{"compound": "Fe14CoAl", "space_group": "Cmmm, #65", "method": "r²SCAN", "magnetisation μ_0M [T]": 2.37, "spin polarization at E_F [%]": -37}
{"compound": "CsK2V3F12", "space_group": "P-1, #2", "method": "r2SCAN+U", "magnetisation μ_0M [T]": 0.23}
{"compound": "AgV2Br6", "space_group": "P-31m", "method": "r2SCAN+U+rVV10", "magnetisation μ_0M [T]": 0.25, "spin polarization at E_F [%]": 100}
{"compound": "La5Sb3", "space_group": "P63/mcm, #193", "method": "r2SCAN+rVV10", "magnetisation μ_0M [T]": 0.075, "spin polarization at E_F [%]": -16}
{"compound": "AgMn5I12", "space_group": "C2/m, #12", "method": "r2SCAN+U+rVV10", "magnetisation μ_0M [T]": 0.46, "spin polarization at E_F [%]": 99}
{"compound": "Sc3ZnO", "space_group": "P63/m, #176", "method": "r²SCAN", "magnetisation μ_0M [T]": 0.14, "spin polarization at E_F [%]": 81}
{"compound": "Ti2CrPd", "space_group": "P4/mmm, #123", "method": "r²SCAN", "magnetisation μ_0M [T]": 0.063, "spin polarization at E_F [%]": -46}
{"compound": "MnAu2Zn8", "space_group": "Immm, #71", "method": "r²SCAN", "magnetisation μ_0M [T]": 0.24, "spin polarization at E_F [%]": -14}
{"compound": "CsIn2PuCl6", "space_group": "P1", "method": "r2SCAN+rVV10", "magnetisation μ_0M [T]": 0.18}
{"compound": "CeCo2Si2", "space_group": "I4/mmm, #139", "method": "r²SCAN", "magnetisation μ_0M [T]": 0.068, "spin polarization at E_F [%]": 12}